| crystal | symmetry | functional | result |
|---|---|---|---|
| K3TlBr6 | P21/c | r2SCAN+rVV10 | mean atoms-in-molecules (AIM) charge on K 0.85 e; mean atoms-in-molecules (AIM) charge on Tl 1.19 e; mean atoms-in-molecules (AIM) charge on Br -0.62 e |
| BaGa12Ge4 | Im-3 | r2SCAN | mean atoms-in-molecules (AIM) charge on Ba 1.25 e; mean atoms-in-molecules (AIM) charge on Ga 0.10 e; mean atoms-in-molecules (AIM) charge on Ge -0.61 e |
| CaNb2Rh3 | P4/mmm, #123 | r2SCAN | mean atoms-in-molecules (AIM) charge on Ca 1.29 e; mean atoms-in-molecules (AIM) charge on Nb 1.28 e; mean atoms-in-molecules (AIM) charge on Rh -1.28 e |
| Zr4FeCo3 | I4/mmm, #139 | r2SCAN | mean atoms-in-molecules (AIM) charge on Zr 1.33 e; mean atoms-in-molecules (AIM) charge on Fe -1.34 e; mean atoms-in-molecules (AIM) charge on Co -1.33 e |
| Ni2FeSbO6 | R3 | r2SCAN+U | mean atoms-in-molecules (AIM) charge on Ni 1.33 e; mean atoms-in-molecules (AIM) charge on Fe 1.96 e; mean atoms-in-molecules (AIM) charge on Sb 3.03 e; mean atoms-in-molecules (AIM) charge on O -1.27 e |
| K3HS2O8 | C2/c, #15 | r2SCAN | mean atoms-in-molecules (AIM) charge on K 0.90 e; mean atoms-in-molecules (AIM) charge on H 0.64 e; mean atoms-in-molecules (AIM) charge on S 4.05 e; mean atoms-in-molecules (AIM) charge on O -1.43 e |
| SrSeBr | Cmce, #64 | r2SCAN+rVV10 | mean atoms-in-molecules (AIM) charge on Sr 1.55 e; mean atoms-in-molecules (AIM) charge on Se -0.75 e; mean atoms-in-molecules (AIM) charge on Br -0.80 e |
| CaZn10Al2 | Fmmm, #69 | r2SCAN | mean atoms-in-molecules (AIM) charge on Ca 1.34 e; mean atoms-in-molecules (AIM) charge on Zn -0.27 e; mean atoms-in-molecules (AIM) charge on Al 0.68 e |
| CaMn3Cl8 | R-3m, #166 | r2SCAN+U+rVV10 | mean atoms-in-molecules (AIM) charge on Ca 1.58 e; mean atoms-in-molecules (AIM) charge on Mn 1.45 e; mean atoms-in-molecules (AIM) charge on Cl -0.74 e |
| Sc2Ru3Ga | R-3m, #166 | r2SCAN | mean atoms-in-molecules (AIM) charge on Sc 1.55 e; mean atoms-in-molecules (AIM) charge on Ru -0.99 e; mean atoms-in-molecules (AIM) charge on Ga -0.13 e |
| NiCo3Cr8S16 | R3m, #160 | r2SCAN | mean atoms-in-molecules (AIM) charge on Ni 0.84 e; mean atoms-in-molecules (AIM) charge on Co 0.95 e; mean atoms-in-molecules (AIM) charge on Cr 1.41 e; mean atoms-in-molecules (AIM) charge on S -0.94 e |
| Hf2PdSb3 | P-4m2 | r2SCAN | mean atoms-in-molecules (AIM) charge on Hf 1.56 e; mean atoms-in-molecules (AIM) charge on Pd -0.69 e; mean atoms-in-molecules (AIM) charge on Sb -0.81 e |
| ScZrPt6 | P4/mmm | r2SCAN | mean atoms-in-molecules (AIM) charge on Sc 1.73 e; mean atoms-in-molecules (AIM) charge on Zr 1.96 e; mean atoms-in-molecules (AIM) charge on Pt -0.61 e |
| Hg3Cd3Sb2Br6 | P-3m1 | r2SCAN+rVV10 | mean atoms-in-molecules (AIM) charge on Hg 0.12 e; mean atoms-in-molecules (AIM) charge on Cd 0.93 e; mean atoms-in-molecules (AIM) charge on Sb 0.17 e; mean atoms-in-molecules (AIM) charge on Br -0.58 e |
| Sc3NbRh4 | P4/mmm | r2SCAN | mean atoms-in-molecules (AIM) charge on Sc 1.56 e; mean atoms-in-molecules (AIM) charge on Nb 1.15 e; mean atoms-in-molecules (AIM) charge on Rh -1.46 e |
| Ca4Zn3Sn | R-3m, #166 | r2SCAN | mean atoms-in-molecules (AIM) charge on Ca 1.31 e; mean atoms-in-molecules (AIM) charge on Zn -1.14 e; mean atoms-in-molecules (AIM) charge on Sn -1.80 e |
| NiPd3Te2 | Ibam, #72 | r2SCAN | mean atoms-in-molecules (AIM) charge on Ni 0.17 e; mean atoms-in-molecules (AIM) charge on Pd -0.15 e; mean atoms-in-molecules (AIM) charge on Te 0.14 e |
| Mg3RhAu2Ga3 | P-62m, #189 | r2SCAN | mean atoms-in-molecules (AIM) charge on Mg 1.61 e; mean atoms-in-molecules (AIM) charge on Rh -1.41 e; mean atoms-in-molecules (AIM) charge on Au -1.76 e; mean atoms-in-molecules (AIM) charge on Ga 0.03 e |
| PbSnTe2 | R3m, #160 | r2SCAN+rVV10 | mean atoms-in-molecules (AIM) charge on Pb 0.67 e; mean atoms-in-molecules (AIM) charge on Sn 0.70 e; mean atoms-in-molecules (AIM) charge on Te -0.69 e |
| LaY5P6 | C2/m, #12 | r2SCAN | mean atoms-in-molecules (AIM) charge on La 1.69 e; mean atoms-in-molecules (AIM) charge on Y 1.87 e; mean atoms-in-molecules (AIM) charge on P -1.84 e |
| LaYNiPt | Amm2, #38 | r2SCAN | mean atoms-in-molecules (AIM) charge on La 1.29 e; mean atoms-in-molecules (AIM) charge on Y 1.65 e; mean atoms-in-molecules (AIM) charge on Ni -1.11 e; mean atoms-in-molecules (AIM) charge on Pt -1.83 e |
| MnGa2Cl8 | Pc, #7 | r2SCAN+U+rVV10 | mean atoms-in-molecules (AIM) charge on Mn 1.46 e; mean atoms-in-molecules (AIM) charge on Ga 1.65 e; mean atoms-in-molecules (AIM) charge on Cl -0.59 e |
| CuSnAsSe3 | P21/m, #11 | r2SCAN | mean atoms-in-molecules (AIM) charge on Cu 0.35 e; mean atoms-in-molecules (AIM) charge on Sn 0.92 e; mean atoms-in-molecules (AIM) charge on As 0.60 e; mean atoms-in-molecules (AIM) charge on Se -0.62 e |
| CoPt5Cu4 | P4/mmm, #123 | r2SCAN | mean atoms-in-molecules (AIM) charge on Co 0.65 e; mean atoms-in-molecules (AIM) charge on Pt -0.45 e; mean atoms-in-molecules (AIM) charge on Cu 0.40 e |